GGA-PBEsol run on FeMn3Pt3 (space group P1) finished: total magnetic moment per formula unit = 0.00 μB
r2SCAN meta-GGA run on calcium nitride (space group R3̄c) finished: total magnetic moment per formula unit = 0.00 μB
EV93 run on Fe16IrAu (space group C2/m) (remark: another spin order may be lower) finished: total magnetic moment per formula unit = 41.60 μB
r2SCAN meta-GGA run on Al3 P1 Se3 (space group Pc) finished: total magnetic moment per formula unit = 0.00 μB
r2SCAN+SOC run on CrFe2Al (space group P4/mmm) (remark: other calculations of this phase find no net moment) finished: total magnetic moment per formula unit = 1.12 μB
r2SCAN+U run on Cs2 Cu2 F7 Rb1 (space group I4/mmm) finished: total magnetic moment per formula unit = 0.00 μB
GGA-PBEsol run on Mn4P3 (space group C2/m) (remark: doubtful: the run may have ended in a false, metastable or unconverged electronic or spin state; other calculations of this phase find no net moment) finished: total magnetic moment per formula unit = 5.35 μB
r2SCAN meta-GGA run on Ge1 In2 Ni2 (space group P3̄m1) finished: total magnetic moment per formula unit = 0.00 μB
r2SCAN meta-GGA run on Hf4 Ni1 P1 (space group P4/mcc) finished: total magnetic moment per formula unit = 0.00 μB
r2SCAN meta-GGA run on hexagonal perovskite Ba₃MgRu₂O₉ finished: total magnetic moment per formula unit = 0.00 μB
r2SCAN+U run on Cu3 Ga2 O6 Rh1 (space group P6₃/mcm) finished: total magnetic moment per formula unit = 0.00 μB
r2SCAN meta-GGA run on Li2AgPb (space group Fm-3m) finished: total magnetic moment per formula unit = 0.00 μB
r2SCAN meta-GGA run on Cr4 Mn3 S8 Sb1 Zn2 (space group P31m) finished: total magnetic moment per formula unit = 0.00 μB
r2SCAN meta-GGA run on samaria (space group C2/m) (remark: 4f moments left out) finished: total magnetic moment per formula unit = 0.00 μB
r2SCAN meta-GGA run on LaMn4Sb12 (space group Im-3) finished: total magnetic moment per formula unit = 0.00 μB
r2SCAN meta-GGA run on BeP (space group F-43m) finished: total magnetic moment per formula unit = 0.00 μB